DFT results

SrPdTeO6 (P312) by r2SCAN+rVV10 -> unit-cell volume (9 atoms) 125.1 Å³
tetragonal GdLi2Au3 intermetallic (P4/mmm, #123) by PBEsol+U -> volume of the conventional unit cell 105.1 Å³, number of formula units Z 1, volume per atom 17.51 Å³
rhombohedral nickel stannate (R3c, #161) by rigid-ion Morse (force field) -> conventional cell volume (hexagonal axes) 332.1 Å³, number of formula units Z 6
rhombohedral ZrMoCSi (R3m, #160) by PET-OMat-S (machine-learned potential) -> volume of the unit cell (hexagonal axes) 175.2 Å³, number of formula units Z 3, volume per atom 14.60 Å³
orthorhombic Li3Ta8Os3Ir5Sn5Ge3 (Pmm2, #25) by DFT-r2SCAN -> cell volume V (Z = 1) 468.5 Å³, volume per atom 17.35 Å³
tetragonal WPO5 (P4/nmm, #129) by DFT-r2SCAN -> unit cell volume (Z = 2) 160.3 Å³
monoclinic Sn5Si4C3 (Pm, #6) by DFT-PBEsol -> cell volume 240.8 Å³, number of atoms in the cell 12
orthorhombic scandium niobium iridium antimonide (ScNbIr2Sb2) (Pmn2_1, #31) by DFT-r2SCAN -> conventional cell volume 244.1 Å³, number of formula units Z 2
2H-vanadium ditelluride (P6_3/mmc, #194) by rVV10 -> cell volume 160.6 Å³, number of formula units Z 2
orthorhombic barium titanium oxide (Ba3Ti2O7) (Imm2, #44) by rigid-ion Morse (force field) (remark: doubtful) -> conventional cell volume 342.8 Å³, number of atoms in the cell 24
hexagonal strontium beryllium oxide (SrBe3O4) (P-62c, #190) by DFT-r2SCAN -> conventional cell volume 162.6 Å³, number of atoms in the cell 16
GaAl2As3 (I-4m2) by DFT-PBEsol -> cell volume (Z = 2) 275.9 Å³